{"formula": "InTe2", "sg": "P-3m1", "xc": "r²SCAN+rVV10, for the best-conducting or the mean polarisation", "lowest plasmon excitation energy (polarization-averaged or polarized along the best-conducting direction) [eV]": 15.31}
{"formula": "ScRh2B2", "sg": "Fddd", "xc": "r²SCAN", "volume per atom [Å³/atom]": 13.5}